Calculated properties

Task: estimate the r²SCAN+U shifted to the HSE06 gap result for ErCu3Fe4O12 (Im-3).
Answer: α at 589 nm (direct transitions only) 4.0 per μm and η_max of an ideal 0.5 μm thick solar cell (direct transitions only) 21.7 %